Calculated properties

compound & symmetry & method & volume of the conventional unit cell [Å³] & number of formula units Z \\
\hline
SiC$_{3}$N$_{4}$ & Pm, No. 6 & r2SCAN & 59.59 & 1 \\